{"formula": "orthorhombic Mn4SnAs3", "sg": "Pmmn, #59", "xc": "r2SCAN", "unit cell volume (16 atoms) [Å³]": 290.1}
{"formula": "orthorhombic ordered NiSb0.5P0.5", "sg": "Pmmn, #59", "xc": "r²SCAN+rVV10", "unit cell volume (8 atoms) [Å³]": 116.3}
{"formula": "tetragonal Ga3As2Bi", "sg": "I-4m2, #119", "xc": "PET-OMAD-S+D3(BJ) (machine-learned potential)", "unit cell volume [Å³]": 294.9, "number of formula units Z": 2}
{"formula": "cubic Y2ZnAl", "sg": "Fm-3m, #225", "xc": "r2SCAN", "unit cell volume (16 atoms) [Å³]": 370.7, "volume per atom [Å³]": 23.17}
{"formula": "FeSi-type RuGe", "xc": "PBEsol", "unit cell volume (8 atoms) [Å³]": 112.6}
{"formula": "cubic UTc2Si", "sg": "Fm-3m, #225", "xc": "r2SCAN", "unit cell volume [Å³]": 259.8, "number of atoms in the cell": 16, "volume per atom [Å³]": 16.24}
{"formula": "hexagonal BaAs", "sg": "P-6m2, #187", "xc": "PBEsol", "unit cell volume [Å³]": 140.1, "number of atoms in the cell": 4, "volume per atom [Å³]": 35.03}
{"formula": "monoclinic Sb2Te", "sg": "C2/m, #12", "xc": "rev-vdW-DF2", "unit cell volume [Å³]": 385.2, "number of atoms in the cell": 12}
{"formula": "hexagonal TaAl", "sg": "P-6m2, #187", "xc": "SG4", "unit cell volume [Å³]": 33.75, "number of formula units Z": 1}
{"formula": "tetragonal Y3B12Se2", "sg": "I4/mmm, #139", "xc": "r2SCAN", "unit cell volume (Z = 2) [Å³]": 449.1}
{"formula": "monoclinic C6F4Cl2", "sg": "P2_1/c, #14", "xc": "r²SCAN+D3(BJ)-ATM", "unit cell volume (Z = 2) [Å³]": 366.5, "volume per atom [Å³]": 15.27}
{"formula": "RbKO", "sg": "P4/nmm", "xc": "PBEsol", "unit cell volume [Å³]": 141.0, "number of formula units Z": 2, "volume per atom [Å³]": 23.51}
{"formula": "Ba3SrSn4O12", "sg": "Pmm2", "xc": "PBEsol", "unit cell volume [Å³]": 276.9, "number of atoms in the cell": 20}
{"formula": "monoclinic Mn5Hg", "sg": "C2/m, #12", "xc": "r2SCAN", "unit cell volume (12 atoms) [Å³]": 188.8}
{"formula": "tetragonal Zr3Rh2Pd", "sg": "P4/mmm, #123", "xc": "r2SCAN", "unit cell volume (6 atoms) [Å³]": 107.8}
{"formula": "orthorhombic SrCu5Ge2", "sg": "Immm, #71", "xc": "r2SCAN", "unit cell volume (Z = 2) [Å³]": 258.1}